DFT results

According to GGA-PBEsol, HfMoN (Pm) has a unit cell volume (12 atoms) of 159.2 Å³.